We ran PBEsol+DMFT on layered LiMoO2 (space group R-3m) (at 2 GPa) and found that its electronic specific-heat coefficient γ is 2.500 mJ/(mol K²).

When WMnRh<sub>2</sub> (space group P4/mmm, no. 123) is calculated with DFT-r2SCAN, the E above hull is 131 meV atom⁻¹, the cohesion energy is 5.70 eV per atom, the DOS at E<sub>F</sub> is 0.77 per eV per atom, the γ<sub>bare</sub> is 7.24 mJ/(mol K²), the mass density is 13.13 g cm⁻³ and the SOC-corrected formation energy is -0.173 eV per atom.

When Ti<sub>2</sub>Cu<sub>3</sub> (space group P4/nmm, no. 129) is calculated with PBEsol+DMFT, the electronic specific-heat coefficient γ is 12.440 mJ/(mol K²).

When Ag<sub>3</sub>OF (space group C2/m, no. 12) is calculated with DFT-r2SCAN, the E above hull is 62 meV atom⁻¹, the cohesion energy is 2.97 eV per atom, the DOS at E<sub>F</sub> is 0.07 per eV per atom, the γ<sub>bare</sub> is 0.80 mJ/(mol K²) and the mass density is 8.00 g cm⁻³.

We ran PBEsol+DMFT on Cr2FeAl (space group Pmmm) (+2.4% biaxial strain in the (001) plane, other dimensions held) and found that its electronic specific-heat coefficient γ is 21.564 mJ/(mol K²).

We ran PBEsol+DMFT on VS<sub>3</sub> (space group Cmcm, no. 63) (in the unit cell of NbS<sub>3</sub>) and found that its electronic specific-heat coefficient γ is 16.408 mJ/(mol K²).

When Sr2Ag2ZrS5 (space group C2/m) is calculated with DFT-r2SCAN, the vibrational contribution to the entropy at 50 K is 61 J/(mol K), the vibrational contribution to the entropy at 100 K is 147 J/(mol K), the vibrational contribution to the entropy at 200 K is 281 J/(mol K), the vibrational contribution to the entropy at 298 K is 372 J/(mol K), the vibrational contribution to the entropy at 600 K is 541 J/(mol K) and the vibrational contribution to the entropy at 1000 K is 667 J/(mol K).

We ran DFT-r2SCAN on Mn<sub>4</sub>Al<sub>13</sub>Si<sub>4</sub> (space group F-43m, no. 216) and found that its vibrational contribution to the entropy at 50 K is 17 J/(mol K), its vibrational contribution to the entropy at 100 K is 103 J/(mol K), its vibrational contribution to the entropy at 200 K is 313 J/(mol K), its vibrational contribution to the entropy at 298 K is 483 J/(mol K), its vibrational contribution to the entropy at 600 K is 823 J/(mol K) and its vibrational contribution to the entropy at 1000 K is 1084 J/(mol K).

When CaRhIn<sub>2</sub> (space group Cmcm, no. 63) is calculated with PBEsol+DMFT, the electronic specific-heat coefficient γ is 4.928 mJ/(mol K²).

When Sc<sub>2</sub>TaC<sub>2</sub> (space group P-3m1, no. 164) is calculated with a learned potential, harmonic, at constant volume, on a structure that the potential relaxed and DFT didn't, the harmonic phonon heat capacity at 298 K calculated with a machine-learned potential is 94.0 J/(mol K).

When MgTiPd4Zn2 (space group P4/mmm) is calculated with DFT-r2SCAN, the E above hull is 22 meV atom⁻¹, the cohesion energy is 3.85 eV per atom, the DOS at E<sub>F</sub> is 0.51 per eV per atom, the γ<sub>bare</sub> is 9.68 mJ/(mol K²) and the mass density is 8.88 g cm⁻³.

When Zr (hex, P63/mmc) is measured, the Sommerfeld coefficient is 2.8 mJ/(mol K²). We ran r²SCAN with the coupling to phonons on omega-Zr (space group P6/mmm) and found that its Sommerfeld constant from r2SCAN with any spin-orbit coupling correction included is 3.11 mJ/(mol K²).

We ran DFT-r2SCAN on Na<sub>4</sub>OBr<sub>2</sub> (space group I4/mmm, no. 139) and found that its constant-volume heat capacity (Cv, 50 K) is 66.5 J/(mol K), its constant-volume heat capacity (Cv, 100 K) is 114.1 J/(mol K), its constant-volume heat capacity (Cv, 200 K) is 150.5 J/(mol K), its constant-volume heat capacity (Cv, 298 K) is 162.4 J/(mol K), its constant-volume heat capacity (Cv, 600 K) is 171.5 J/(mol K) and its constant-volume heat capacity (Cv, 1000 K) is 173.6 J/(mol K).

We ran DFT-r2SCAN on ScCo<sub>2</sub>P<sub>2</sub> (space group P4/nmm, no. 129) and found that its E above hull is 71 meV atom⁻¹, its cohesion energy is 4.97 eV per atom, its DOS at E<sub>F</sub> is 0.45 per eV per atom, its γ<sub>bare</sub> is 5.30 mJ/(mol K²) and its mass density is 5.85 g cm⁻³.

When BaPd<sub>2</sub>Ga (space group R-3m, no. 166) is calculated with DFT-r2SCAN, the E above hull is 17 meV atom⁻¹, the cohesion energy is 3.98 eV per atom, the DOS at E<sub>F</sub> is 0.53 per eV per atom, the γ<sub>bare</sub> is 5.00 mJ/(mol K²) and the mass density is 7.38 g cm⁻³.

We ran DFT-r2SCAN on Cu<sub>3</sub>NbSe<sub>2</sub>Te<sub>2</sub> (space group Cmm2, no. 35) and found that its min. optical phonon freq. at Γ (imag. as negative) is 53.31 cm-1, its isotropically averaged linear thermal expansion coefficient (TEC) at room temperature is 13.44 ppm/°C, its mode-averaged Grüneisen parameter at room temperature is 0.921, its isobaric heat capacity C<sub>p</sub> at room temperature is 192.00 J/(mol K) and its S(298.15 K) is 299.68 J/(mol K).